DFT (r2SCAN) run on La2ScAg3Sn4 in P-4m2 finished: n(La 5d) per atom summed over filled states = 2.0, normalized first moment of the occupied La 5d projected density of states about E_F = -2.28 eV, n(La 4f) per atom summed over filled states = 0.2, normalized first moment of the occupied La 4f projected density of states about E_F = -1.54 eV, n(Sc 3d) per atom summed over filled states = 1.7, normalized first moment of the occupied Sc 3d projected density of states about E_F = -1.72 eV
r²SCAN+rVV10 run on C16H14BaO8 in C2/c finished: energy offset between the first and second valence bands = 0.00 eV
DFT (r2SCAN) run on LaPt4In in F-43m (remark: has imaginary modes; without LO-TO splitting) finished: highest-frequency Γ mode without LO–TO splitting = 218 1/cm
r²SCAN+U+rVV10 run on K3TlFe2Cl9 in Cm finished: effective mass of holes at an angle of 22° to [101] = 8.5 m0, effective mass of holes at an angle of 8° to [10−1] = 24 m0, hole effective mass along b = 27 m0
r²SCAN+U run on norbergite-type Fe3BO6, calculated at 600 K finished: grain-interior phonon thermal conductivity parallel to a at 100 nm grain size = 2.7 W/(m K), κ_L ∥ b (within one 100 nm grain) = 3.2 W/(m K), phonon thermal conductivity in the c direction inside one 100 nm grain = 3.1 W/(m K)
r²SCAN+U run on Ca4Al3CrSiBO14 in P1 finished: NN B–O separation = 1.41 Å, NN Si–O separation = 1.60 Å, NN Cr–O separation = 1.70 Å, NN Al–O separation = 1.71 Å, NN Ca–O separation = 2.35 Å
MS1 run on Pt2AgCu5 in P4/mmm finished: near-Fermi-level density of states (DOS, window half-width ≈ 0.2 eV) = 0.442 states/eV per atom
DFT (r2SCAN) run on SbOCl in P21/c, 121Sb Mössbauer spectrum finished: site-averaged isomer shift δ_IS (rel. to InSb) = -5.08 mm/s
DFT (PBEsol) run on Ta4Au in I4/m, (110) plane strained biaxially by +2%, remaining dimensions unchanged finished: lowest optical phonon frequency at Γ (imaginary shown as negative) = 90.86 1/cm
DFT (r2SCAN) run on BaAl5 in P6/mmm finished: unscreened Drude plasma energy = 5.93 eV, minimum unscreened plasma energy over polarizations = 5.47 eV, first (lowest) plasmon energy = 12.07 eV, −ε′/ε″ (633 nm) = 0.32, solar absorptance of an opaque sample = 28 %, visible light transmittance of a 10 nm film = 13 %
DFT (r2SCAN) run on La2Pt4Al3Sn in P-4m2 finished: absorption cross section per unit volume of a small sphere in water from 400 to 700 nm = 25 μm²/μm³, absorption cross section per unit volume of a small sphere in water from 700 to 1350 nm = 5.7 μm²/μm³
r²SCAN shifted to the HSE06 gap run on CsK3Zn2H8 in P-3m1 finished: n(0) = 1.66, high-frequency dielectric constant ε_∞ = 2.75, refractive index n (λ = 589 nm) = 1.70, zero-frequency electronic birefringence Δn(0) = 0.032, double refraction for 589 nm light = 0.042, Abbe's number = 21
DFT (r2SCAN) run on Pd8AlSb2 in Immm finished: NN Pd–Al separation = 2.58 Å, NN Pd–Sb separation = 2.64 Å
hybrid DFT (HSE06) run on Ba8CoNb6O24 in P-3m1 finished: computed energy band gap = 3.28 eV
hybrid DFT (HSE06) run on In6P3AsSb2 in P3m1 finished: ΔH_f = -0.25 eV atom⁻¹
DFT (PBEsol) run on Sc2ZnSnO6 in R3, uniaxial ε_[0001] = +2%, ε_⊥ = 0 finished: lowest optical phonon frequency at Γ (imaginary shown as negative) = 91.44 1/cm, average high-frequency dielectric constant = 4.767, polarization-averaged long-wavelength refractive index = 2.183, Δn (n_e − n_o) = -0.040
DFT (r2SCAN) run on TlCuFe2Se2S2 in I-4m2 finished: ΔH_f = -0.48 eV atom⁻¹
DFT (r2SCAN) run on Zr3Cu4Zn4 in C2/m finished: average Zr Bader charge = 1.44 e, average Cu Bader charge = -0.62 e, average Zn Bader charge = -0.45 e
hybrid DFT (HSE06) run on Rb4P2Se6·4H2O in Pnnm finished: computed energy band gap = 2.47 eV
HSE06+D3(BJ) run on ZrTi4Se10 in P-3m1, under 4 GPa pressure finished: computed energy band gap = 0.00 eV
DFT (LDA) run on Ta2AuAl in I4/mmm finished: near-Fermi-level density of states (DOS, window half-width ≈ 0.2 eV) = 0.577 states/eV per atom, mean Fermi speed = 4.605 10⁵ m/s
r²SCAN and r²SCAN+rVV10 run on SbN2F5 in Immm finished: total (electronic + ionic) dielectric constant = 4.0
r²SCAN+rVV10 run on RbKAgCl3 in P21/m finished: hole effective mass along b = 1.3 m0
r²SCAN+rVV10 run on Ca2CdSb2 in Pnma, calculated at 300 K finished: a-axis phonon thermal conductivity κ_ph = 0.56 W/(m K), b-axis lattice thermal conductivity = 0.96 W/(m K), lattice thermal conductivity along [001] = 0.63 W/(m K)
DFT (r2SCAN) run on Sb49Se51 glass (remark: a learned potential made the glass) finished: static dielectric constant ε_0 = 28.355
PET-OMAD-S (machine-learned potential) run on ZrTa2Ru in P4mm finished: elastic stiffness coefficient c44 = 68.82 GPa, Poisson's ratio from the Hill-averaged bulk and shear moduli = 0.340, longitudinal wave speed c_L in a polycrystal = 4.406 km s⁻¹, transverse elastic wave velocity in the polycrystal = 2.168 km s⁻¹, Debye temperature derived from elastic moduli = 279.9 K
PBEsol with spin–orbit coupling run on BaIr2B2 in I4/mmm finished: electrical resistivity along the a axis at 300 K = 22 uOhm cm, c-axis resistivity at 300 K = 35 uOhm cm
r²SCAN+rVV10 run on 1T-hafnium ditelluride in P-3m1, dilute Mn solute (remark: it replaces Hf; with a chemical potential of -2.89 eV for the replaced atom) finished: solution enthalpy referenced to the pure solute element = -0.77 eV
DFT (r2SCAN) run on Ti8CuC4 in C2/m finished: reflection dip wavelength λ_dip = 500 nm, dip reflectance = 38 %
MACE-MPA-0 (machine-learned potential) run on CuInSnTe4 in I-4 finished: B_0 = 25 GPa
DFT (r2SCAN) run on GdTa7O19 in P-6c2 finished: a-axis thermal pressure coefficient at 300 K = 4.4 MPa/K, temperature derivative of thermal pressure in the b direction at 300 K = 4.4 MPa/K, thermal pressure coefficient along the c axis at 300 K = 1.7 MPa/K
r²SCAN with spin–orbit coupling run on TaCo2Cu in I4/mmm finished: local orbital moment on Co for spin quantisation along the c axis = 0.076 μB, Co orbital moment for magnetization along the a axis = 0.058 μB